Calculated properties

Compound	Space group	Method	Remark	Result
tetragonal Pd1 Ru3 Y4	P4/mmm	r2SCAN meta-GGA	-	unit cell volume 159.2 Å³; number of formula units Z 1; volume per atom 19.90 Å³
tetragonal Au3 Rh1 Ta4	I4/mmm	SevenNet-0 (machine-learned potential)	doubtful: it relaxed to a cell whose proportions differ from the given one's by over 8%	unit cell volume 279.1 Å³; number of formula units Z 2
trigonal C6 Nb1 Si5	P3m1	DFT-LDA	-	unit cell volume (12 atoms) 129.4 Å³
tetragonal Al4 Mn3 Pd1 Y2	P-4m2	DFT (PBEsol)	-	unit cell volume (Z = 1) 177.3 Å³; volume per atom 17.73 Å³
monoclinic Mg2 Pd1 Zn2	C2/c	r2SCAN meta-GGA	-	unit cell volume (Z = 4) 330.6 Å³
hexagonal C2 Mo1 Ti1	P-6m2	r2SCAN meta-GGA	-	unit cell volume 47.56 Å³; number of atoms in the cell 4
orthorhombic In1 Sb1 Te1 Zn1	Pmn21	r²SCAN+rVV10	-	unit cell volume 251.0 Å³; number of formula units Z 2
orthorhombic Al2 In1 P3	Cmc21	r²SCAN+rVV10	-	unit cell volume (Z = 4) 526.6 Å³
Li2PbGeS3Se	Cm	DFT (PBEsol)	-	unit cell volume (16 atoms) 337.2 Å³
tetragonal Cu1 O4 Sr2	I4/mmm	vdW-DF	-	unit cell volume 198.0 Å³; number of atoms in the cell 14; volume per atom 14.14 Å³
tetragonal Al1 Ba2 O1 Sr1	P4/mmm	MACE-MPA-0 (machine-learned potential)	-	unit cell volume 156.8 Å³; number of atoms in the cell 5
MgZn2Mo2O9	P21/m	r2SCAN meta-GGA	-	unit cell volume (28 atoms) 409.9 Å³
monoclinic ordered PbSe0.75S0.25	Cm	BEEF-vdW	-	unit cell volume 650.5 Å³; number of atoms in the cell 16
tetragonal Si1 Ta1	I41/amd	DFT (PBEsol)	-	unit cell volume (Z = 4) 121.5 Å³
Al2CO	P-4m2	DFT (PBEsol)	-	unit cell volume 44.52 Å³; number of formula units Z 1
hexagonal Al1 N3 Sr3	P63/m	DFT (PBEsol)	-	unit cell volume 263.5 Å³; number of formula units Z 2
tetragonal Ca7 Pd4 Sn13	P4/m	r2SCAN meta-GGA	-	unit cell volume 610.8 Å³; number of atoms in the cell 24
tetragonal Na2 O1	P42/mnm	r2SCAN meta-GGA	-	unit cell volume 97.70 Å³; number of formula units Z 2; volume per atom 16.28 Å³
V2Co3Pt	C2	DFT (PBEsol)	-	unit cell volume 141.1 Å³; number of atoms in the cell 12; volume per atom 11.76 Å³
rhombohedral C4 Hf5 O1	R-3m	r2SCAN meta-GGA	-	unit cell volume (hexagonal axes) 372.4 Å³; number of formula units Z 3; volume per atom 12.41 Å³
ScHfZr4Ge4	P4/m	r2SCAN meta-GGA	-	unit cell volume 194.2 Å³; number of atoms in the cell 10
CaMn2Bi2	P-3m1	WC	not the ground state	unit cell volume 136.7 Å³; number of formula units Z 1
tetragonal P2 Ru2 Y1	I4/mmm	WC	-	unit cell volume (Z = 2) 154.5 Å³
orthorhombic In1 Mn1 Sc1	Imma	r2SCAN meta-GGA	-	unit cell volume 243.7 Å³; number of formula units Z 4; volume per atom 20.31 Å³